We ran HSE on a vacancy on the Bi sublattice (V$_{Bi}$) in Aurivillius-phase Bi$_2$W$_2$O$_9$ [Pbcn] (remark: further charges may be stable) and found that its transition level above valence band (+2/+1) is 0.91 eV, its transition level below conduction band (+2/+1) is 2.66 eV, its transition level above valence band (+1/-3) is 1.38 eV and its transition level below conduction band (+1/-3) is 2.19 eV. We ran HSE on Mg on Zr's site next to a vacancy of O in monoclinic ZrO2 [P21/c] and found that its transition level above valence band (0/-1) is 4.33 eV, its transition level below conduction band (0/-1) is 0.88 eV, its transition level above valence band (-1/-2) is 4.87 eV and its transition level below conduction band (-1/-2) is 0.33 eV. When Si vacancy in BaSi7P10 [P1] (site 1a at 0.49 0.64 0.52) is calculated with r²SCAN with HSE06 band edges (remark: further charges may be stable), the transition level above valence band (+2/0) is 0.12 eV, the transition level below conduction band (+2/0) is 1.26 eV, the transition level above valence band (0/-2) is 1.11 eV and the transition level below conduction band (0/-2) is 0.27 eV. We ran r²SCAN with HSE06 band edges on Zn-site Cr (Cr$_{Zn}$) in AgZnGaS$_3$ (silver zinc gallium sulfide) [Cm] and found that its transition level above valence band (+1/0) is 0.56 eV, its transition level below conduction band (+1/0) is 1.37 eV, its transition level above valence band (0/-1) is 1.75 eV and its transition level below conduction band (0/-1) is 0.19 eV.